NaAl(SO4)2 [C2] | DFT (r2SCAN) | density 2.07 g/cm³ | energy above competing phases 81 meV/atom | cohesive energy 4.71 eV/atom; vs experimental value: NaAl(SO4)2 (phase not stated): density = 2.85 g/cm³